First-principles data

With DFT (r2SCAN), we obtain for B2 AlIr a volume of the unit cell of 26.84 Å³ and a number of formula units Z of 1. With DFT (r2SCAN), we obtain for Ti4SiC3 (space group P63/mmc, no. 194) a volume of the unit cell (16 atoms) of 184.8 Å³. Calculations on dhcp Co with DFT-PBEsol yield a unit-cell volume of 41.37 Å³ and a number of atoms in the cell of 4. Calculations on Cd4SSeTe2 (space group Pm, no. 6) with Stillinger-Weber (force field) yield a cell volume V of 239.5 Å³, a number of formula units Z of 1 and a volume per atom of 29.93 Å³.